First-principles data

Compound & Space group & Theory & ΔE$_f$ [eV per atom] \\
\hline
ZrNbMo$_2$Ge$_2$ (zirconium niobium molybdenum germanide) & #99 & r2SCAN & -0.43 \\